Task: estimate the r2SCAN result for UFe2P2 (I4/mmm).
Answer: field gradient Vzz (Fe) 1.53 ×10²¹ V/m², field gradient's asymmetry (Fe) 0.00, field gradient Vzz (P) 6.32 ×10²¹ V/m² and field gradient's asymmetry (P) 0.00

Task: estimate the r2SCAN result for ScTi5 (P-62m).
Answer: colour CIELAB (L*) 82, colour CIELAB (a*) -2, colour CIELAB (b*) 2 and colour CIELAB (C*) 2